Calculated properties

Within r2SCAN+rVV10, the BN(0001) (P6₃/mmc)/Pd(111) (Fm3̄m) interface (remark: this method missed its lab check) is found to have a static permittivity of the film's bulk crystal along the normal of 3.34 and an electronic permittivity of the film's bulk crystal along the normal of 2.77.
Within r2SCAN+rVV10, the Ca(OH)₂(0001) (P3̄m1)/Rh(111) (Fm3̄m) interface (remark: this method missed its lab check) is found to have a static permittivity of the film's bulk crystal along the normal of 4.34 and an electronic permittivity of the film's bulk crystal along the normal of 2.49.
Within r2SCAN+rVV10, the AlGaN₂(010) (Pmc2₁)/Co(101̄1) (P6₃/mmc) interface (remark: this method missed its lab check) is found to have a static permittivity of the film's bulk crystal along the normal of 8.62 and an electronic permittivity of the film's bulk crystal along the normal of 4.74.